Computed values

* RuNiSr$_2$O$_6$ [I4/m]: DFT (r2SCAN) unit cell volume (Z = 2) 236.6 Å³, volume per atom 11.83 Å³
* Te [Pm$\bar{3}$m]: DFT (PBEsol) volume of the conventional unit cell 31.26 Å³, number of atoms in the cell 1
* CuY$_2$LiSe$_4$ [R$\bar{3}$m]: DFT (r2SCAN) volume of the unit cell (hexagonal axes) 1110 Å³, number of atoms in the cell 48
* ZrSi$_2$ [Cmcm]: SevenNet-0 (machine-learned potential) volume of the unit cell (12 atoms) 202.8 Å³
* AuGaHfO3 [P21/c]: DFT (r2SCAN) conventional cell volume (Z = 12) 962.6 Å³, volume per atom 13.37 Å³
* GaSc5N6 [Amm2]: DFT (r2SCAN) unit-cell volume (Z = 2) 314.2 Å³
* PdCu4In [F-43m]: DFT (r2SCAN) unit cell volume 324.2 Å³, number of atoms in the cell 24
* Nb$_2$RuO$_7$ [P2$_1$]: r2SCAN+rVV10 unit-cell volume (Z = 2) 235.2 Å³
* orthorhombic WO$_3$ [Pbcn]: DFT (r2SCAN) unit-cell volume (Z = 8) 431.0 Å³
* SnHgNa$_2$Te$_4$ [I$\bar{4}$]: r2SCAN+rVV10 cell volume (Z = 2) 596.3 Å³
* ZrSHCl [R3m]: MACE-MPA-0+D3(BJ) (machine-learned potential) unit cell volume (hexagonal axes, 12 atoms) 213.6 Å³, volume per atom 17.80 Å³
* B1 BaSe: AM05 unit cell volume (Z = 4) 285.4 Å³, volume per atom 35.68 Å³